First-principles data

Crystal, Symmetry, System, Functional, Result, lab value
Ag2CuTeSe4, I-4, -, r2SCAN+rVV10, nearest neighbours (Cu–Se) 2.37 Å; nearest neighbours (Ag–Se) 2.61 Å; nearest neighbours (Te–Se) 2.67 Å, -
SrCO3, R3m, -, BEEF-vdW, formation energy -2.35 eV/atom, SrCO3 (Pnma): formation enthalpy -290.9 kcal/mol (298 K)
ordered Hf0.25Zr0.75Pd, Pm, -, r2SCAN, states at the Fermi level 0.76 per eV per atom, -
Zr3TiO, Pm-3m, "(100) surface, ending in ZrTi over Zr2O and, on the other side, ending in Zr2O over ZrTi", r2SCAN, mean surface energy 1.63 J/m²; mean tensile surface stress averaged over directions 2.3 N/m, -
C8H14N4O, P-1, -, r2SCAN+rVV10, hole mass (at 16° from [1−10]) 4.2 m_e; hole mass (at 18° from [101]) 11 m_e; hole mass (at 30° from [11−1]) 18 m_e, -
Li3MgAl4, P-4m2, -, PET-OMAD-S (machine-learned potential), bulk modulus 46 GPa, -
double perovskite Sr2CoNbO6, Fm-3m, -, MN12-SX, computed band gap 4.24 eV, -
TaNbAuC, R3m, -, r2SCAN, states at Fermi level with spin-orbit coupling 0.66 per eV per atom, -
I-42d CuInS2(110) on P41212 MgAs4(100), -, -, r2SCAN+rVV10, work of separation 0.72 J/m²; shortest distance across 2.36 Å; interface dipole 0.51 eV, -
TiNF, Pmmn, -, r2SCAN+rVV10, gap slope with pressure -5.6 meV/GPa; computed gap slope with log volume 0.29 eV; computed least direct gap slope with log volume 0.26 eV; hydrostatic bulk modulus 52.9 GPa, -
CaYFe4Si4, P4/mmm, "double counting: fixed, bands: pbesol, kelvin: 600", PBEsol+DMFT at 600 K with a fixed double counting, "magnetic ions' share of the states at the poorer edge of the gap by DMFT, taken as 0 if there is no gap or a wide band sets it 0.00 %", -
Na3BaSr2Sb2As, Amm2, -, r2SCAN+rVV10, electron density of states mass 0.42 m_e; effective density of conduction states at 300 K 6.9e+18 per cm³; distance to the next conduction band 0.16 eV; hole mass 0.40 m_e; hole density of states mass 0.68 m_e; effective density of valence states at 300 K 1.4e+19 per cm³, -
LaIrZn, Pnma, "(100) surface, 10.6 Å film", HSE06, density of states within about 0.2 eV of the Fermi level 0.436 states/eV per atom, -
RbBiGeS4, P21/c, -, r2SCAN+rVV10, "electrons per atom (filled shells, Rb 4p) 6.0; band centre from the valence band top (filled shells, Rb 4p) -9.98 eV; electrons per atom (filled shells, Bi 6s) 2.0; band centre from the valence band top (filled shells, Bi 6s) -9.53 eV; electrons per atom (filled shells, Bi 6p) 2.1; electrons per atom (filled shells, Ge 4s) 1.2", -
RaReF6, R-3m, -, r2SCAN shifted to the HSE06 gap, refractive index at 589 nm (across c) 1.59; refractive index at 589 nm (along c) 1.63, -
Co2FeAl, Fm-3m, -3.6% uniaxial strain along [001], HSE06, lowest optical phonon at the zone centre (negative if imaginary) 237.5 cm⁻¹, -